DFT results

Compound; Symmetry; Theory; Result
LaPdZnPb2; I-4m2; GGA-PBEsol; "cell volume V 240.9 Å³; number of formula units Z 2"
Sc4Zn3AgSn4; Imm2; GGA-PBEsol; "cell volume V 469.5 Å³; number of formula units Z 2"
orthorhombic RbCsF4; #65; r2SCAN meta-GGA; cell volume V (12 atoms) 239.9 Å³
trigonal Co3Fe2; #156; EAM (force field); "cell volume V (Z = 2) 112.6 Å³; volume per atom 11.26 Å³"
hexagonal Ru2B3; #194; OFR2; cell volume V (Z = 2) 93.44 Å³
Ca2Ir; Fm-3m; DFT-LDA; cell volume V (12 atoms) 299.1 Å³
monoclinic CdCu2GeSTe3; #8; r2SCAN meta-GGA; cell volume V (16 atoms) 419.5 Å³
rhombohedral RhScSrS4; #160; r2SCAN meta-GGA; cell volume V (hexagonal axes, Z = 3) 442.9 Å³
rhombohedral Sn6AuPd; #148; PET-OMat-S (machine-learned potential); "cell volume V (hexagonal axes, Z = 3) 611.7 Å³; volume per atom 25.49 Å³"
trigonal Mo2CrO8; #164; rev-vdW-DF2; "cell volume V 160.4 Å³; number of formula units Z 1; volume per atom 14.58 Å³"
Li2MgRh2O6; C2/m; r2SCAN meta-GGA; cell volume V (Z = 2) 220.4 Å³
rhombohedral WMoIn2N6; #146; PET-OMat-S (machine-learned potential); "cell volume V (hexagonal axes) 371.7 Å³; number of atoms in the cell 30; volume per atom 12.39 Å³"
hexagonal MoWS4; #187; rev-vdW-DF2; "cell volume V 107.6 Å³; number of formula units Z 1"
BAlPSb; P3m1; GGA-PBEsol; "cell volume V 77.35 Å³; number of formula units Z 1"
trigonal Mo2AgTl3O8; #164; r2SCAN meta-GGA; "cell volume V 248.1 Å³; number of formula units Z 1"
tetragonal NiRu2W; #123; GGA-PBEsol; "cell volume V 52.58 Å³; number of formula units Z 1"